## chromium vanadium oxide Cr4V2O9 in P-3c1, at T = 600 K
r²SCAN+U results
frequency below which heat is carried (50%): 103 cm-1
frequency below which heat is carried (90%): 260 cm-1

## Mg3BeS2Se2 in R3m
MN15-L results
mean electron effective mass: 0.43 electron masses

## yttrium tin fluoride YSnF7 in P21/c, S(F) defect, 4e site (0.02, 0.74, 0.95)
DFT-HSE06 results
remark: further charges may be stable
transition level above valence band (0/-1): 4.99 eV
transition level below conduction band (0/-1): 2.68 eV

## C16H12CdO5 in P2/c
r²SCAN+rVV10 shifted to the HSE06 gap results
refractive index at long wavelengths: 1.97
electronic permittivity: 3.89
refractive index at 589 nm: 2.20
birefringence at long wavelengths: 0.665
birefringence at 589 nm: 1.031
onset of direct absorption at 1 per μm: 2.67 eV

## intermetallic V5NiPt4 in P4/mmm
DFT-r2SCAN results
magnetisation: 0.035 T
spin polarisation at Fermi level: 1 %

## amorphous Al0.8Nb0.2O1.7 deposited on GaN
r²SCAN with hybrid band edges results
remark: a learned potential made the glass; this method failed a lab check: barrier for electrons
electron barrier: 2.106 eV

## CoNi4Ru in C2/m
r²SCAN + SOC results
spin magnetisation: 1.11 T

## intermetallic Zr3Ni in Cmcm
DFT-r2SCAN results
mean Bader basin volume (Zr): 19.7 Å³
mean Bader basin volume (Ni): 20.6 Å³

## antiperovskite Mn4N in Pm-3m, dilute Sc(Mn) defect
DFT-r2SCAN results
heat of solution at saturation: 2.04 eV
change of volume: 7.0 Å³ per solute atom

## melilite-type Eu2Be2SiO7
DFT-r2SCAN results
energy above hull: 0.0 meV/atom
cohesive energy: 6.18 eV/atom
density: 5.83 g/cm³

## Ca2Mg5Ag3 in Cmc21
DFT-r2SCAN results
states at the Fermi level per eV per atom of its element (Ca 3d): 0.65
states at the Fermi level per eV per atom of its element (Ag 4d): 0.028

## yttrium bismuth manganese oxide YBi2MnO6 in P1
r²SCAN+U results
mean electron effective mass: 2.30 electron masses

## Heusler MnCo2Sn, Zn(Co) defect, sublattice concentration 1/16
DFT-r2SCAN results
density of states within about 0.4 eV of the Fermi level: 0.402 states/eV per atom
spin polarisation near the Fermi level: 12.69 %
largest spin moment on one atom: 3.546 μB

## calcium copper plutonium oxide CaCuPu2O8 in Cmmm
r²SCAN+U results
net magnetic moment: 0.0 μB per atom

## RbVO2(SeO4)·3H2O in P21, free carriers (electrons)
r²SCAN + SOC results
Seebeck coefficient at 300 K (doping 1e+18 per cm³): -742 μV/K
Seebeck coefficient at 300 K (doping 1e+19 per cm³): -544 μV/K
Seebeck coefficient at 300 K (doping 1e+20 per cm³): -346 μV/K
Seebeck coefficient at 300 K (doping 1e+21 per cm³): -150 μV/K

## barium calcium copper fluoride BaCa2CuF8 in P-1
DFT-r2SCAN results
elastic constant (C45): 6.7 GPa
elastic constant (C46): -5.8 GPa
elastic constant (C56): -1.7 GPa